Computed values

N<sub>3</sub>ScTi<sub>2</sub> (P-3m1, no. 164) | the RPA on formation and cohesion (on r²SCAN's orbitals) (remark: from hcp Ti) | E<sub>f</sub> (RPA): -1.87 eV atom⁻¹
BiK<sub>2</sub>Tl<sub>2</sub> (C2/c, no. 15) | the RPA on formation and cohesion (on r²SCAN's orbitals) | E<sub>f</sub> (RPA): -0.21 eV atom⁻¹
B<sub>2</sub>FeTa<sub>2</sub> (P4/mbm, no. 127) | the RPA on formation and cohesion (on r²SCAN's orbitals) | E<sub>f</sub> (RPA): -0.70 eV atom⁻¹ | RPA cohesive energy: 7.01 eV atom⁻¹